Within r²SCAN+U, Sr2PbPuO6 [P21/c] is found to have a ΔE$_{hull}$ of 79 meV atom⁻¹ and a theoretical density of 7.48 g/cm^3.

Within r²SCAN+rVV10, monoclinic Ba$_2$CuO$_2$I [P2$_1$/m] is found to have a ΔE$_{hull}$ of 8 meV atom⁻¹, a cohesive energy per atom of 4.78 eV atom⁻¹, a theoretical density of 4.94 g/cm^3 and a formation energy with SOC of -2.158 eV atom⁻¹.

trigonal BaTaSbS$_6$ [P312] was studied in r²SCAN+rVV10, where its ΔE$_{hull}$ equals 97 meV atom⁻¹, its cohesive energy per atom equals 4.56 eV atom⁻¹, its theoretical density equals 4.31 g/cm^3 and its formation energy with SOC equals -1.022 eV atom⁻¹.

orthorhombic Ga$_3$Al$_2$P$_3$S$_3$ [Pmm2] was studied in r²SCAN, where its ΔE$_{hull}$ equals 37 meV atom⁻¹, its cohesive energy per atom equals 3.97 eV atom⁻¹ and its theoretical density equals 3.22 g/cm^3.

Within r²SCAN, monoclinic Na$_2$Mg$_3$F$_8$ [C2/m] is found to have a ΔE$_{hull}$ of 40 meV atom⁻¹, a cohesive energy per atom of 4.65 eV atom⁻¹ and a theoretical density of 2.79 g/cm^3.

triclinic KHfCl$_{14}$ [P1] was studied in r²SCAN+rVV10, where its ΔE$_{hull}$ equals 107 meV atom⁻¹, its cohesive energy per atom equals 2.63 eV atom⁻¹, its theoretical density equals 2.50 g/cm^3 and its formation energy with SOC equals -1.002 eV atom⁻¹.

tetragonal CsRbH$_2$ [P4/mmm] was studied in r²SCAN+rVV10, where its ΔE$_{hull}$ equals 17 meV atom⁻¹, its cohesive energy per atom equals 1.84 eV atom⁻¹ and its theoretical density equals 3.15 g/cm^3.

Within r²SCAN+rVV10, monoclinic Cs$_5$Ti$_2$S$_6$ [C2/c] is found to have a ΔE$_{hull}$ of 3 meV atom⁻¹, a cohesive energy per atom of 4.08 eV atom⁻¹ and a theoretical density of 3.26 g/cm^3.

trigonal Ti$_3$SBr$_7$ [P3m1] was studied in r²SCAN+U+rVV10, where its ΔE$_{hull}$ equals 15 meV atom⁻¹ and its theoretical density equals 4.16 g/cm^3.

Experimentally, SrSnO3 (perovskite, Pnma) has a density of 6.434 g/cm³ (from unit-cell volume). Within r²SCAN, SrSnO3 [C2221] is found to have a ΔE$_{hull}$ of 117 meV atom⁻¹, a cohesive energy per atom of 5.08 eV atom⁻¹, a theoretical density of 5.97 g/cm^3 and a formation energy with SOC of -2.361 eV atom⁻¹.

Within r²SCAN+rVV10, monoclinic Na$_2$Tl$_2$Se$_3$ [C2/m] is found to have a ΔE$_{hull}$ of 72 meV atom⁻¹, a cohesive energy per atom of 2.85 eV atom⁻¹, a theoretical density of 5.39 g/cm^3 and a formation energy with SOC of -0.677 eV atom⁻¹.

Within r²SCAN, RaGaAtO6 [P312] is found to have a ΔE$_{hull}$ of 63 meV atom⁻¹, a theoretical density of 6.80 g/cm^3 and a formation energy with SOC of -1.335 eV atom⁻¹.

triclinic C$_{18}$H$_9$BF$_{10}$N$_2$ [P$\bar{1}$] was studied in r²SCAN+rVV10, where its ΔE$_{hull}$ equals 439 meV atom⁻¹, its cohesive energy per atom equals 5.15 eV atom⁻¹ and its theoretical density equals 1.90 g/cm^3.

Within r²SCAN+U+rVV10, monoclinic CoCl$_2$·4H$_2$O [P2$_1$/c] is found to have a ΔE$_{hull}$ of 0.0 meV atom⁻¹ and a theoretical density of 2.30 g/cm^3.

Within r²SCAN+U, rhombohedral CrIrF$_6$ [R$\bar{3}$] is found to have a ΔE$_{hull}$ of 10 meV atom⁻¹, a theoretical density of 6.29 g/cm^3 and a formation energy with SOC of -2.304 eV atom⁻¹.

trigonal Ra$_3$Nb$_2$VO$_9$ [P$\bar{3}$m1] was studied in r²SCAN+U, where its ΔE$_{hull}$ equals 0.0 meV atom⁻¹, its theoretical density equals 8.22 g/cm^3 and its formation energy with SOC equals -3.112 eV atom⁻¹.

Fr2PdBr6 [Fm-3m] was studied in r²SCAN+rVV10, where its ΔE$_{hull}$ equals 0.0 meV atom⁻¹, its theoretical density equals 5.58 g/cm^3 and its formation energy with SOC equals -1.160 eV atom⁻¹.

Within r²SCAN, triclinic LaPuN$_3$ [P$\bar{1}$] is found to have a ΔE$_{hull}$ of 16 meV atom⁻¹, a cohesive energy per atom of 5.62 eV atom⁻¹, a theoretical density of 9.42 g/cm^3 and a formation energy with SOC of -1.392 eV atom⁻¹.

monoclinic Li$_3$Pr$_2$(BO$_3$)$_3$ [P2$_1$/c] was studied in r²SCAN (remark: 4f levels left out), where its ΔE$_{hull}$ equals 1 meV atom⁻¹ and its theoretical density equals 4.46 g/cm^3.

Within r²SCAN, orthorhombic Ca$_5$Ge$_2$P$_6$ [Pbam] is found to have a ΔE$_{hull}$ of 49 meV atom⁻¹, a cohesive energy per atom of 3.96 eV atom⁻¹ and a theoretical density of 3.03 g/cm^3.

Within r²SCAN, Rb2KPaO4 [P2/m] is found to have a ΔE$_{hull}$ of 23 meV atom⁻¹, a cohesive energy per atom of 5.13 eV atom⁻¹, a theoretical density of 5.40 g/cm^3 and a formation energy with SOC of -2.634 eV atom⁻¹.

triclinic Ba$_2$CrN$_3$ [P$\bar{1}$] was studied in r²SCAN, where its ΔE$_{hull}$ equals 0.0 meV atom⁻¹, its cohesive energy per atom equals 4.70 eV atom⁻¹ and its theoretical density equals 5.68 g/cm^3.

Experimentally, PtP2O7 (phase not stated) has a density of 4.85 g/cm³. Within r²SCAN, triclinic PtP$_2$O$_7$ [P$\bar{1}$] is found to have a ΔE$_{hull}$ of 0.0 meV atom⁻¹, a cohesive energy per atom of 5.00 eV atom⁻¹, a theoretical density of 4.96 g/cm^3 and a formation energy with SOC of -1.782 eV atom⁻¹.

orthorhombic AlTe [Fmm2] was studied in r²SCAN+rVV10, where its ΔE$_{hull}$ equals 6 meV atom⁻¹, its cohesive energy per atom equals 3.56 eV atom⁻¹, its theoretical density equals 4.05 g/cm^3 and its formation energy with SOC equals -0.426 eV atom⁻¹.

trigonal Bi$_3$OBr$_7$ [P3m1] was studied in r²SCAN+rVV10, where its ΔE$_{hull}$ equals 87 meV atom⁻¹, its cohesive energy per atom equals 2.75 eV atom⁻¹, its theoretical density equals 5.66 g/cm^3 and its formation energy with SOC equals -0.749 eV atom⁻¹.

Within r²SCAN+rVV10, monoclinic KTl$_3$In$_2$Cl$_6$ [C2/m] is found to have a ΔE$_{hull}$ of 67 meV atom⁻¹, a cohesive energy per atom of 3.04 eV atom⁻¹, a theoretical density of 4.79 g/cm^3 and a formation energy with SOC of -1.228 eV atom⁻¹.

triclinic Zr$_4$O$_5$N$_2$ [P1] was studied in r²SCAN, where its ΔE$_{hull}$ equals 7 meV atom⁻¹, its cohesive energy per atom equals 7.36 eV atom⁻¹ and its theoretical density equals 5.97 g/cm^3.

Within r²SCAN, sulfoapatite Ba$_{10}$(PO$_4$)$_6$S is found to have a ΔE$_{hull}$ of 11 meV atom⁻¹, a cohesive energy per atom of 5.83 eV atom⁻¹ and a theoretical density of 4.68 g/cm^3.

Within r²SCAN+rVV10, rhombohedral NaHoSe$_2$ [R$\bar{3}$m] (remark: 4f levels left out) is found to have a ΔE$_{hull}$ of 0.0 meV atom⁻¹ and a theoretical density of 5.79 g/cm^3.

As measured, Rb3ZnBr5 (phase not stated) has a density of 3.708 g/cm³ (pycnometry). Within r²SCAN+rVV10, orthorhombic Rb$_3$ZnBr$_5$ [Pnma] is found to have a ΔE$_{hull}$ of 0.0 meV atom⁻¹, a cohesive energy per atom of 3.00 eV atom⁻¹ and a theoretical density of 3.89 g/cm^3.

monoclinic K$_3$CuZn$_2$F$_9$ [C2/m] was studied in r²SCAN, where its ΔE$_{hull}$ equals 13 meV atom⁻¹, its cohesive energy per atom equals 3.83 eV atom⁻¹ and its theoretical density equals 4.04 g/cm^3.

Within r²SCAN, Zr3O3N2 [Cm] is found to have a ΔE$_{hull}$ of 3 meV atom⁻¹, a cohesive energy per atom of 7.30 eV atom⁻¹ and a theoretical density of 5.08 g/cm^3.